Tl7Sb2 in Im-3m / r²SCAN+rVV10 / B0: 32 GPa
Ge8SiC7 in P3m1, at 2 GPa / rev-vdW-DF2 / volume per atom: 13.3 A^3/atom
CaSi in Pnma / r2SCAN meta-GGA / plasma frequency ωp: 2.20 eV / root mean square (RMS) electron velocity on the Fermi surface: 3.55 ×10⁵ m/s / ρλ: 41.8 ×10⁻¹⁶ Ω m² / minimum plasma energy ħω_p: 1.63 eV / maximum Drude plasma frequency: 2.65 eV / ρλ product along the best axis: 27.9 ×10⁻¹⁶ Ω m²
amorphous HfO₂ covered by NbV / r2SCAN meta-GGA (remark: a learned potential made the glass) / work function of the separated electrode: 3.85 eV / unrelaxed work of adhesion: 3.30 J m-2
C₂Br₆Zn in P2₁/c, under 2 GPa / HLE17 / reciprocal of the direction-averaged inverse hole effective mass: 1.436 m_0
CoNiGe₄ in R3̄m / r2SCAN meta-GGA (remark: metallic, and in good metals electrons carry most of the heat) / K/μ: 2.81 / longitudinal sound velocity: 5.03 km/s / transverse speed of sound: 2.47 km/s / average sound speed v_avg: 2.77 km/s / Debye temperature: 336 K / κph,min: 0.92 W/(m K)
C10H11ClN3O4P in P-1 / HSE06 hybrid DFT / theoretical bandgap energy: 3.54 eV
YTaGe in I4/mmm / r2SCAN meta-GGA / B0: 108 GPa
CsOsCl6 in R-3m / HSE06 hybrid DFT / theoretical lowest direct bandgap: 2.29 eV
MoMnCo₂ in Fm3̄m / r2SCAN meta-GGA / E_f: -0.07 eV/atom
orthorhombic CaHfO₃, p-type transport / r²SCAN+SOC / (S²σ/τ)_max at T = 300 K: 11 ×10¹⁰ W/(m K² s) / (S²σ/τ)_max at T = 600 K: 22 ×10¹⁰ W/(m K² s) / (S²σ/τ)_max at T = 900 K: 27 ×10¹⁰ W/(m K² s)
LiIn₂S₃I in Cm / r²SCAN+rVV10 shifted to the HSE06 gap / n∞: 2.23 / optical permittivity ε_opt: 4.99 / n at 589 nm: 2.37 / long-wavelength birefringence: 0.053 / double refraction for 589 nm light: 0.049 / E_onset (direct absorption, α = 1/μm): 2.64 eV
C₁₀H₁₀N₄O₆Zn in P2₁/c / HSE06 hybrid DFT / theoretical bandgap energy: 4.10 eV
Mg₁₆PdAl₁₂ in Cm / r2SCAN meta-GGA / ρλ along the worst axis: 21.0 ×10⁻¹⁶ Ω m²
tetragonal TaAs(001) with a hexagonal La(0001) overlayer, lattice match 3 / r²SCAN+rVV10 / minimum distance across the interface d_min: 3.22 Å / contact potential difference (CPD): -0.901 eV
P6/mmm CoSn(0001) on Fm-3m ZrO2(111) / r²SCAN+rVV10 / minimum distance across the interface d_min: 1.93 Å / interface dipole barrier: 0.26 eV